PBE run on orthorhombic ZnCoLa (Pnma) finished: conventional cell volume = 232.2 Å³, number of atoms in the cell = 12
r2SCAN run on trigonal Al2HoSi2 (P-3m1) finished: conventional cell volume = 98.70 Å³, number of formula units Z = 1
rigid-ion Morse (force field) run on monoclinic ZrGe3O8 (C2/m) finished: conventional cell volume (24 atoms) = 244.6 Å³
PBE run on rhombohedral TiZrN2 (R-3m) finished: conventional cell volume (hexagonal axes, 12 atoms) = 130.7 Å³, volume per atom = 10.89 Å³
PET-OMat-S (machine-learned potential) run on monoclinic CoRh (Pm) finished: conventional cell volume = 76.20 Å³, number of formula units Z = 3, volume per atom = 12.70 Å³
PBE run on orthorhombic GeZrO4 (Cmmm) finished: conventional cell volume = 137.0 Å³, number of formula units Z = 2
PBEsol run on monoclinic PbInBa2P (P2_1/m) finished: conventional cell volume = 358.3 Å³, number of formula units Z = 2
r2SCAN run on orthorhombic RhCrZr2 (Cmmm) finished: conventional cell volume (16 atoms) = 281.1 Å³
PBEsol run on monoclinic NbTaC2 (C2/m) finished: conventional cell volume (24 atoms) = 263.2 Å³
r²SCAN+rVV10 run on Cs4In2S5 (P-1) finished: conventional cell volume (Z = 2) = 754.2 Å³, volume per atom = 34.28 Å³
PBE run on tetragonal CoMnGe (P4/nmm) finished: conventional cell volume = 81.12 Å³, number of formula units Z = 2
r²SCAN+U run on Ba2CoF6 (P-1) finished: conventional cell volume (Z = 2) = 272.2 Å³